DFT results

rhombohedral NiFe2(PO4)3 (R-3c)
functional: HSE06
sizes of the largest moments within atomic spheres (Fe): 3.94 μB
sizes of the largest moments within atomic spheres (Ni): 1.75 μB

Fe2GeO5 (P-1)
functional: r2SCAN+U
elastic constant (C45): -2.7 GPa
elastic constant (C46): -4.3 GPa
elastic constant (C56): 12.1 GPa

orthorhombic FeAm3O6 (Cmc21)
functional: r2SCAN+U
electron mass (along c): 5.0 m_e
electron mass (along a): 17 m_e

monoclinic CsRb3Mg2I8 (Pm)
functional: r2SCAN+rVV10
density: 3.82 g/cm³
energy above competing phases: 13 meV/atom
cohesive energy: 2.82 eV/atom

Ti2GaN (P63/mmc)
functional: r2SCAN
density of states within about 0.4 eV of the Fermi level: 0.416 states/eV per atom

orthorhombic Li3Ba3YSc2O9 (C2221)
functional: r2SCAN+rVV10
formation energy: -3.1 eV/atom

RbAlSe2 (Fddd)
functional: r2SCAN+rVV10 shifted to the HSE06 gap
refractive index at 589 nm (along a): 2.15
refractive index at 589 nm (along b): 2.08
refractive index at 589 nm (along c): 2.07

BaCu4As2 (R-3m)
functional: LDA
calculated band gap: 0.0 eV

CaGe2 (P63mc), (10-11) surface, ending in Ca over Ge and, on the other side, ending in Ge over Ge and Ge
functional: r2SCAN
mean surface energy: 0.85 J/m²
mean tensile surface stress averaged over directions: 0.9 N/m

trigonal In2WO4 (P-3m1)
functional: r2SCAN
calculated least direct gap: 2.74 eV

monoclinic CsTlFe2Cl8 (C2/m)
functional: r2SCAN+U+rVV10
nearest neighbours (Fe–Cl): 2.20 Å
nearest neighbours (Tl–Cl): 3.21 Å
nearest neighbours (Cs–Cl): 3.47 Å

monoclinic Pd2SeS3 (P21)
functional: optB86b-vdW
remark: doubtful: it includes the strain energy of another functional's geometry
formation energy: -0.4 eV/atom

tetragonal MgY2Ag (P4/mmm)
functional: OFR2
density of states within about 0.2 eV of the Fermi level: 1.011 states/eV per atom
mean Fermi velocity: 2.990 10⁵ m/s

cubic Nd6Pd13Zn4 (Im-3m)
functional: r2SCAN
field gradient Vzz (Zn): 7.78 ×10²¹ V/m²
field gradient's asymmetry (Zn): 0.00
quadrupole coupling size (Zn): 23.0 MHz
highest NQR line (Zn): 6.89 MHz

tetragonal Zr2Rh4Pd2B (I4/mmm)
functional: r2SCAN
resistivity times mean free path along worst axis: 26.4 ×10⁻¹⁶ Ω m²

cubic K6Na15Tl18H (Pm-3)
functional: r2SCAN
electrons per atom (filled shells, K 3p): 6.0
band centre from the valence band top (filled shells, K 3p): -15.60 eV
electrons per atom (filled shells, Tl 6s): 1.6
band centre from the valence band top (filled shells, Tl 6s): -5.98 eV
electrons per atom (filled shells, Tl 6p): 2.2
band centre from the valence band top (filled shells, Tl 6p): -1.60 eV

orthorhombic Ag2GeTe2Se (Cmc21)
functional: HSE06
calculated least direct gap: 0.72 eV
calculated band gap with spin-orbit coupling: 0.53 eV
calculated least direct gap with spin-orbit coupling: 0.55 eV

triclinic TlOsCl5 (P-1)
functional: r2SCAN+rVV10
hole mass (along [10−1]): 1.3 m_e
hole mass (at 4° from b): 6.3 m_e
hole mass (at 21° from [1−11]): 18 m_e

monoclinic Ru2SeS3 (P21), (100) facet, terminated by 2 S, with Ru beneath, from the bulk band edges
functional: r2SCAN
surface ionization energy: 5.4 eV

hexagonal Nb2V3Ni (P63/mmc)
functional: r2SCAN
states at the Fermi level per eV per atom of its element (Nb 4d): 1.03
states at the Fermi level per eV per atom of its element (V 3d): 1.08
states at the Fermi level per eV per atom of its element (Ni 3d): 0.82

Ag2AlBSe4 (I-4)
functional: r2SCAN+rVV10
elongation of the equilibrium shape: 1.22
flatness of the equilibrium shape: 1
share of the equilibrium shape on its main form of face: 75 %
mean surface energy of the equilibrium shape: 0.45 J/m²
formation energy of a 5 nm particle: -0.329 eV per atom
sphericity of the equilibrium shape: 0.91

KCeRhS3 (P21/m)
functional: HSE06
calculated band gap: 0.0 eV

CsClO3 (R3m)
functional: r2SCAN
formation energy: -0.8 eV/atom
experiment: formation enthalpy -411.7 kJ/mol, or -0.8534 eV/atom (298.15 K)

C10H6F6N2O2 (P-1), at 2 GPa
functional: rVV10
hole mass (harmonic mean over directions): 3.708 m_e